DFT results

r2SCAN+rVV10 run on barium copper sulfide Ba2CuS3 (Immm, no. 71), (001) slab finished: γ_surf = 0.44 J/m2
r2SCAN+U run on cesium calcium neptunium chloride CsCaNpCl6 (P-31c, no. 163) finished: cesium 5p occupation number per atom = 6.0, cesium 5p band centre (filled states only, valence band top at zero) = -7.75 eV, neptunium 6d occupation number per atom = 1.6, neptunium 5f occupation number per atom = 4.2, neptunium 5f band centre (filled states only, valence band top at zero) = -0.22 eV, chlorine 3p occupation number per atom = 5.6
r2SCAN run on La2Mo2O7 (Pnnm), (100) surface, ending in La over O finished: vacuum work function = 3.17 eV
r2SCAN+rVV10 run on SrZn (P63/mmc) finished: exfoliation energy per unit area = 34.5 meV/Å^2, energy of exfoliation = 149 meV/atom, density of states D(EF) of the free-standing layer = 0.55 per eV per atom, work function W of the 2D sheet = 2.68 eV, layer thickness between outermost atomic planes = 3.95 Å
PET-OMAD-S (machine-learned potential) run on Ta3Ga intermetallic (Pm-3n, no. 223) finished: lowest zone-centre optic mode frequency (negative when imaginary) = 79.38 cm-1
r2SCAN run on Cu3Sn intermetallic (Cmcm, no. 63) finished: net magnetic moment μ = 0.00 Bohr magnetons per atom
SOGGA run on NbMoCu6 (P4/mmm), on the lattice of NbMoAl6 finished: net magnetic moment μ = 0.22 Bohr magnetons per atom
r2SCAN+rVV10 run on C13H14N2O4 (P-1, no. 2) finished: average volume per atom = 9.3 A^3/atom
r2SCAN+rVV10 run on pyrite-type CdS2 (Pa-3, no. 205) finished: calculated density = 4.66 g/cm³, decomposition energy (negative if stable) = 20 meV/atom, cohesive energy of the solid = 3.00 eV/atom
r2SCAN run on La5Si3O (I4/mcm, no. 140) finished: calculated density = 5.61 g/cm³
r2SCAN run on Hf2NiAl3 intermetallic (P63/mmc, no. 194) finished: optical absorption per unit volume of a small spherical particle in water between 400 and 700 nm = 14 μm²/μm³, optical absorption per unit volume of a small spherical particle in water between 700 and 1350 nm = 5.7 μm²/μm³
r2SCAN run on lithium titanium sulfide Li4TiS4 (I-42m, no. 121) finished: calculated density = 1.83 g/cm³, decomposition energy (negative if stable) = 35 meV/atom, cohesive energy of the solid = 4.04 eV/atom
r2SCAN run on Sc3Sn7 intermetallic (Cmmm, no. 65) finished: real part of the dielectric constant at a wavelength of 633 nm = -9.2, imaginary permittivity ε″ at 633 nm = 27
r2SCAN+rVV10 run on KMgPaTe3 (P21/m) finished: potassium 3p occupation number per atom = 6.0, protactinium 6d occupation number per atom = 2.7, protactinium 5f occupation number per atom = 1.8, tellurium 5s occupation number per atom = 1.7, tellurium 5p occupation number per atom = 4.7
r2SCAN with HSE06 band edges run on tetragonal scheelite BiVO4, interstitial vanadium, optimal growth conditions for forming the defect (remark: further charges may be stable) finished: defect formation energy ΔHD,q (q = -1, EF = EV) = 5.06 eV
G0W0 from r2SCAN run on magnesium beryllium nitride MgBe5N4 (R3m, no. 160) finished: theoretical spin-orbit-corrected G0W0 minimum direct gap = 5.74 eV, theoretical Eg,dir − Eg (G0W0+SOC) = 1.36 eV
r2SCAN+rVV10 run on francium lithium arsenide FrLi2As (Pmmn, no. 59) finished: ⟨V_Bader⟩(Fr) = 46.1 Å3, ⟨V_Bader⟩(Li) = 4.1 Å3, ⟨V_Bader⟩(As) = 54.3 Å3
PBEsol+D3 run on AuGa intermetallic (Pnma, no. 62), (100) slab, 6.1-Å-thick slab finished: vacuum work function = 4.43 eV
r2SCAN run on RhCu3Ga3 intermetallic (P63/m, no. 176) finished: interband ε2 at 0.5 eV = 97, interband ε2 at 0.75 eV = 50, interband ε2 at 1 eV = 23, interband ε2 at 1.25 eV = 16, interband ε2 at 1.5 eV = 15, interband ε2 at 2 eV = 15
r2SCAN run on Ca2Pd6P3 (P-62m) finished: C11 = 181 GPa, C12 = 97.3 GPa, C13 = 87.8 GPa, C33 = 185 GPa, C44 = 42.8 GPa
r2SCAN run on Li2Sc4HfV2N8 (Pc, no. 7) finished: net magnetic moment μ = 0.08 Bohr magnetons per atom
r2SCAN+U run on mullite-type Bi2Fe2Al2O9 finished: formation energy from the elements = -2.15 eV/atom
r2SCAN run on BaRuIrP2 (I-4m2) (remark: metallic, and in good metals electrons carry most of the heat) finished: K/G = 1.87, speed of longitudinal sound waves = 4.70 km s⁻¹, transverse acoustic velocity = 2.63 km s⁻¹, average speed of sound = 2.92 km s⁻¹, Debye temperature TD = 320 K, κL,min = 0.75 W/m·K
r2SCAN run on Pd2In3 intermetallic (P-3m1, no. 164) finished: Δa/a0 in percent at a ΔV/V0 of 1% = 0.37, percent change in lattice parameter c per 1% change in volume = 0.26